DFT results

compound & symmetry & case & measured & method & remark & result \\
\hline
La2B4O9 & P-1 & at 600 K & - & r²SCAN & - & lattice thermal conductivity (a) 3.6 W/(m K); lattice thermal conductivity (b) 2.8 W/(m K); lattice thermal conductivity (c) 3.0 W/(m K) \\
triclinic Cd2P2O7 & P-1, #2 & - & - & r2SCAN+rVV10 & - & energy of formation -2.2 eV/atom \\
CsK2OsO4 & I-4m2 & 189Os Mössbauer spectrum & - & r²SCAN & - & isomer shift against a source of ¹⁸⁹Ir (Os) -2.99 mm/s \\
Sn3IrS8 & C2/m & at 600 K & - & r2SCAN+rVV10 & - & frequency below which heat is carried in 100 nm grains (50%) 60 cm-1; frequency below which heat is carried in 100 nm grains (90%) 115 cm-1 \\
MgAuZn & P4/nmm & (112) surface & - & r²SCAN & - & surface energy 0.9 J/m2 \\
monoclinic ordered CuHg0.5Zn2.5AlTe5 & C2, #5 & - & - & r2SCAN+rVV10 & - & net moment 0.0 μB/atom \\
cubic SnRhV & F-43m, #216 & - & - & r²SCAN & signs depend on the cell's orientation & ions' part of the Pockels coefficient (r41) -0.84 pm/V \\
orthorhombic HgLaRbSe3 & Cmcm, #63 & - & - & HSE06 & - & computed least direct gap 2.24 eV; computed band gap with spin-orbit coupling 2.10 eV; computed least direct gap with spin-orbit coupling 2.10 eV \\
tetragonal Cd2BiNaF8 & I4/mmm, #139 & - & - & r²SCAN & - & energy of formation -2.6 eV/atom \\
tetragonal ZrSiO4 & I41/amd, #141 & complex formed by an aluminum dopant on a silicon site and an yttrium dopant on a zirconium site & - & PBE0 & - & binding energy (positive if they attract) (Al_Si(0) + Y_Zr(0) → Al_Si–Y_Zr(0)) 0.25 eV; binding energy (positive if they attract) (Al_Si(0) + Y_Zr(-1) → Al_Si–Y_Zr(-1)) 0.11 eV; binding energy (positive if they attract) (Al_Si(-1) + Y_Zr(-1) → Al_Si–Y_Zr(-2)) -0.43 eV \\
hexagonal Ag5La(0001) surface & P6/mmm, #191 & - & - & the study of adsorption in HSE06+D4 (starting from r2SCAN's structures) & - & adsorption energy of H by HSE06+D4 -0.42 eV; adsorption energy of CO by HSE06+D4 -0.84 eV; adsorption energy of H less that of CO by HSE06+D4 0.42 eV \\
Pt5Te4 & P21/c & - & - & HSE06 & - & computed band gap 0.0 eV \\
triclinic InNaP2Se3S3 & P1, #1 & - & - & HSE06+D3 & - & density 3.631 g/cm³; mean distance to the nearest neighbour 2.215 Å; lattice constant a 6.372 Å; lattice constant b 6.415 Å; lattice constant c 7.103 Å; mean distance from the In site to its 6 nearest neighbours 2.713 Å \\
B-Ta2O5 & C2/c & - & Ta2O5 (phase not stated): formation enthalpy -2060 kJ/mol & r²SCAN & - & energy of formation -3.1 eV/atom \\
GaAs0.4375Sb0.5625/In0.625Ga0.375As heterostructure on InP(110) & - & - & - & HSE06 with spin–orbit coupling & - & electron barrier from the first layer into the second -0.542 eV; hole barrier from the first layer into the second 0.400 eV; computed first layer's gap 0.695 eV; computed second layer's gap 0.553 eV \\
tetragonal PtNiZr4 & I422, #97 & - & - & r²SCAN & - & bulk modulus 136 GPa \\